Computed values

1. Au (100) contact to ZrSe₃ monolayer: r2SCAN+rVV10 (remark: the sheet didn't stay whole) unrelaxed work of separation 1.06 J/m², spacing 2.57 Å, work function of the contact 5.16 eV, change of vacuum level on adding the sheet -0.0690 eV